Computed values

r2SCAN predicts that BaRhNbO₆ in C2 has an electron effective mass for density of states calculations of 12 m0, an effective density of states in the conduction band at room temperature of 1.1e+21 cm^-3, a separation between the lowest conduction band and the next one of the same spin of 0.02 eV, an effective mass of a hole (m*h) of 17 m0, a valence-band density-of-states effective mass of 11 m0 and a NV (300 K) of 8.8e+20 cm^-3.
r2SCAN+rVV10 gives AcSeI in P4/nmm an electron effective mass for density of states calculations of 0.93 m0, an effective density of states in the conduction band at room temperature of 2.3e+19 cm^-3, an energy offset of the second conduction band from the first of 0.00 eV, an effective mass of a hole (m*h) of 0.89 m0, a valence-band density-of-states effective mass of 3.0 m0 and a NV (300 K) of 1.3e+20 cm^-3.
r2SCAN predicts that TlRaIO₆ in P312 has an electron effective mass for density of states calculations of 0.44 m0, an effective density of states in the conduction band at room temperature of 7.3e+18 cm^-3, an energy offset of the second conduction band from the first of 2.46 eV, an effective mass of a hole (m*h) of 8.7 m0, a valence-band density-of-states effective mass of 22 m0 and a NV (300 K) of 2.5e+21 cm^-3.
r2SCAN predicts that CaRu₂O₆ in P3̄1m has an electron effective mass for density of states calculations of 4.5 m0, an effective density of states in the conduction band at room temperature of 2.4e+20 cm^-3, a separation between the lowest conduction band and the next one of the same spin of 0.12 eV, an effective mass of a hole (m*h) of 1.9 m0, a valence-band density-of-states effective mass of 4.5 m0 and a NV (300 K) of 2.4e+20 cm^-3.
r2SCAN+rVV10 predicts that K2TiSeS2 in Cmcm has an electron effective mass for density of states calculations of 2.5 m0, an effective density of states in the conduction band at room temperature of 1e+20 cm^-3, an energy offset of the second conduction band from the first of 0.70 eV, an effective mass of a hole (m*h) of 0.76 m0, a valence-band density-of-states effective mass of 1.3 m0 and a NV (300 K) of 3.5e+19 cm^-3.
r2SCAN+rVV10 predicts that SnGe₂Br₆ in P3̄m1 has an electron effective mass for density of states calculations of 0.62 m0, an effective density of states in the conduction band at room temperature of 1.2e+19 cm^-3, an energy offset of the second conduction band from the first of 0.06 eV, an effective mass of a hole (m*h) of 5.5 m0, a valence-band density-of-states effective mass of 9.5 m0 and a NV (300 K) of 7.4e+20 cm^-3.
r2SCAN+rVV10 gives RbMg₃CdSb₃ in Pmm2 an electron effective mass for density of states calculations of 0.59 m0, an effective density of states in the conduction band at room temperature of 1.1e+19 cm^-3, an energy offset of the second conduction band from the first of 0.41 eV, an effective mass of a hole (m*h) of 0.68 m0, a valence-band density-of-states effective mass of 1.7 m0 and a NV (300 K) of 5.8e+19 cm^-3.
r2SCAN+rVV10 gives Fr₂AcAgCl₆ in Fm3̄m an electron effective mass for density of states calculations of 0.35 m0, an effective density of states in the conduction band at room temperature of 5.3e+18 cm^-3, an energy offset of the second conduction band from the first of 0.90 eV, an effective mass of a hole (m*h) of 1.1 m0, a valence-band density-of-states effective mass of 8.7 m0 and a NV (300 K) of 6.5e+20 cm^-3.
r2SCAN predicts that NaAgCaF₄ in Imma has an electron effective mass for density of states calculations of 0.69 m0, an effective density of states in the conduction band at room temperature of 1.4e+19 cm^-3, an energy offset of the second conduction band from the first of 3.24 eV, an effective mass of a hole (m*h) of 12 m0, a valence-band density-of-states effective mass of 9.4 m0 and a NV (300 K) of 7.2e+20 cm^-3.
r2SCAN gives BaReN₃ in C2/c an electron effective mass for density of states calculations of 2.6 m0, an effective density of states in the conduction band at room temperature of 1.1e+20 cm^-3, an energy offset of the second conduction band from the first of 0.09 eV, an effective mass of a hole (m*h) of 5.3 m0, a valence-band density-of-states effective mass of 6.2 m0 and a NV (300 K) of 3.9e+20 cm^-3.
r2SCAN predicts that FrRh₅S₈ in C2/m has an electron effective mass for density of states calculations of 5.0 m0, an effective density of states in the conduction band at room temperature of 2.8e+20 cm^-3, an energy offset of the second conduction band from the first of 0.18 eV, an effective mass of a hole (m*h) of 2.3 m0, a valence-band density-of-states effective mass of 6.3 m0 and a NV (300 K) of 3.9e+20 cm^-3.
r2SCAN+rVV10 gives Bi₃InTe₆ in R3m an electron effective mass for density of states calculations of 0.48 m0, an effective density of states in the conduction band at room temperature of 8.3e+18 cm^-3, an energy offset of the second conduction band from the first of 1.01 eV, an effective mass of a hole (m*h) of 0.53 m0, a valence-band density-of-states effective mass of 0.51 m0 and a NV (300 K) of 9.1e+18 cm^-3.
r2SCAN gives Ba₂ZrTiS₆ in R3̄m an electron effective mass for density of states calculations of 0.27 m0, an effective density of states in the conduction band at room temperature of 3.5e+18 cm^-3, an energy offset of the second conduction band from the first of 0.48 eV, an effective mass of a hole (m*h) of 0.78 m0, a valence-band density-of-states effective mass of 0.79 m0 and a NV (300 K) of 1.7e+19 cm^-3.
r2SCAN+U predicts that TiNb₃O₂Cl₇ in C2/c has an electron effective mass for density of states calculations of 3.1 m0, an effective density of states in the conduction band at room temperature of 1.4e+20 cm^-3, a separation between the lowest conduction band and the next one of the same spin of 0.00 eV, a ΔE from CBM to opposite-spin CBM of 0.12 eV, an effective mass of a hole (m*h) of 4.1 m0 and a valence-band density-of-states effective mass of 2.8 m0.
r2SCAN gives Ca₂PaN₃ in Immm an electron effective mass for density of states calculations of 1.5 m0, an effective density of states in the conduction band at room temperature of 4.7e+19 cm^-3, an energy offset of the second conduction band from the first of 0.49 eV, an effective mass of a hole (m*h) of 0.76 m0, a valence-band density-of-states effective mass of 4.6 m0 and a NV (300 K) of 2.5e+20 cm^-3.
r2SCAN+U predicts that CsUWO₆ in Imma has an electron effective mass for density of states calculations of 1.7 m0, an effective density of states in the conduction band at room temperature of 5.5e+19 cm^-3, a separation between the lowest conduction band and the next one of the same spin of 0.00 eV, a valence-band density-of-states effective mass of 38 m0, a NV (300 K) of 5.9e+21 cm^-3 and an energy separation to the next valence band of the same spin of 0.00 eV.
r2SCAN predicts that KScCr₂O₈ in P3̄m1 has an electron effective mass for density of states calculations of 3.5 m0, an effective density of states in the conduction band at room temperature of 1.6e+20 cm^-3, an energy offset of the second conduction band from the first of 0.00 eV, an effective mass of a hole (m*h) of 2.8 m0, a valence-band density-of-states effective mass of 4.7 m0 and a NV (300 K) of 2.6e+20 cm^-3.
r2SCAN gives LiCeOSe in P4/nmm an electron effective mass for density of states calculations of 5.2 m0, an effective density of states in the conduction band at room temperature of 3e+20 cm^-3, a separation between the lowest conduction band and the next one of the same spin of 0.00 eV, a valence-band density-of-states effective mass of 20 m0, a NV (300 K) of 2.2e+21 cm^-3 and an energy separation to the next valence band of the same spin of 0.00 eV.
r2SCAN+U predicts that cesium iron pyrophosphate in P2₁/c has an electron effective mass for density of states calculations of 18 m0, an effective density of states in the conduction band at room temperature of 1.9e+21 cm^-3, a separation between the lowest conduction band and the next one of the same spin of 0.00 eV, an effective mass of a hole (m*h) of 12 m0, a valence-band density-of-states effective mass of 8.7 m0 and a NV (300 K) of 6.4e+20 cm^-3.
r2SCAN+rVV10 predicts that K3TlCl4 in I4/mmm has an electron effective mass for density of states calculations of 1.2 m0, an effective density of states in the conduction band at room temperature of 3.3e+19 cm^-3, an energy offset of the second conduction band from the first of 0.00 eV, an effective mass of a hole (m*h) of 0.58 m0, a valence-band density-of-states effective mass of 1.5 m0 and a NV (300 K) of 4.8e+19 cm^-3.
r2SCAN predicts that La₃Y₂Ga₃O₁₂ in Ia3̄d has an electron effective mass for density of states calculations of 0.46 m0, an effective density of states in the conduction band at room temperature of 8e+18 cm^-3, an energy offset of the second conduction band from the first of 1.00 eV, an effective mass of a hole (m*h) of 9.2 m0, a valence-band density-of-states effective mass of 14 m0 and a NV (300 K) of 1.3e+21 cm^-3.
r2SCAN gives NaAgF4 in I4/mcm an electron effective mass for density of states calculations of 9.4 m0, an effective density of states in the conduction band at room temperature of 7.3e+20 cm^-3, an energy offset of the second conduction band from the first of 0.00 eV, an effective mass of a hole (m*h) of 3.4 m0, a valence-band density-of-states effective mass of 4.2 m0 and a NV (300 K) of 2.1e+20 cm^-3.
r2SCAN gives CsBS₃O₁₁ in P2₁/c an electron effective mass for density of states calculations of 0.77 m0, an effective density of states in the conduction band at room temperature of 1.7e+19 cm^-3, an energy offset of the second conduction band from the first of 0.40 eV, a valence-band density-of-states effective mass of 24 m0, a NV (300 K) of 3e+21 cm^-3 and an energy offset between the first and second valence bands of 0.00 eV.
r2SCAN+rVV10 gives AsTe₂ in P2₁ an electron effective mass for density of states calculations of 0.85 m0, an effective density of states in the conduction band at room temperature of 2e+19 cm^-3, an energy offset of the second conduction band from the first of 0.59 eV, an effective mass of a hole (m*h) of 0.83 m0, a valence-band density-of-states effective mass of 2.3 m0 and a NV (300 K) of 8.5e+19 cm^-3.